First-principles data

compound & space group & method & remark & result \\
\hline
In$_4$S$_3$Te$_3$ & C2/m & r2SCAN+rVV10 & - & cell volume 556.5 Å³; number of formula units Z 2; volume per atom 27.83 Å³ \\
Mg$_8$Ni$_{15}$RuIn$_8$ & F-43m & r²SCAN & - & cell volume (Z = 4) 1844 Å³ \\
SrMgCr(PO4)2 & P-1 & r²SCAN & - & cell volume 307.6 Å³; number of formula units Z 2 \\
MnCoGe & P4/nmm & r²SCAN & - & cell volume (6 atoms) 82.26 Å³ \\
Sn$_4$Ge$_3$C & P-43m & LDA & - & cell volume (8 atoms) 198.2 Å³ \\
CoNiZnSi & F-43m & HSE06 & doubtful & cell volume (16 atoms) 183.1 Å³ \\
NiAs-type PtPb & - & revTPSS & - & cell volume (4 atoms) 87.68 Å³ \\
CsSbP2S6 & P21 & r²SCAN & - & cell volume (20 atoms) 564.6 Å³ \\